NaAg2IrBr8 (P-1)
functional: r2SCAN+rVV10
field gradient Vzz (Na): 0.53 ×10²¹ V/m²
field gradient's asymmetry (Na): 0.59
quadrupole coupling size (Na): 1.33 MHz
highest NQR line (Na): 0.704 MHz
field gradient's asymmetry (Ag): 0.75

monoclinic La7Sn3 (C2/m, No. 12)
functional: r2SCAN meta-GGA
plasma frequency: 2.33 eV
rms Fermi velocity: 2.52 ×10⁵ m/s
resistivity times mean free path: 24.3 ×10⁻¹⁶ Ω m²
lowest plasma frequency: 1.84 eV
highest plasma frequency: 2.72 eV
resistivity times mean free path along best axis: 17.7 ×10⁻¹⁶ Ω m²